Q: What does HISS give for Si₂H₂Cl₄ (space group P2₁/c, no. 14) (at 2 GPa)?
A: The calculated direct band gap is 6.311 eV.

Q: What does r2SCAN give for a (100) slab of YFe₄Al₈ (space group I4/mmm, no. 139) (terminated by YAl₄ over Al)?
A: The electron work function is 4.20 eV.

Task: estimate the r²SCAN+rVV10 result for Sr₂InGeTe₅ (space group Cmc2₁, no. 36).
Answer: N_4d(E_F) of Sr in states/(eV·Sr atom) 0.054, N_5s(E_F) of In in states/(eV·In atom) 0.032, N_5p(E_F) of In in states/(eV·In atom) 0.060, N_4s(E_F) of Ge in states/(eV·Ge atom) 0.32, N_4p(E_F) of Ge in states/(eV·Ge atom) 0.14 and N_5s(E_F) of Te in states/(eV·Te atom) 0.008

Q: What does r2SCAN give for Mn₂SnGe (space group Cmcm, no. 63)?
A: The magnetic moment is 0.00 μ_B/atom.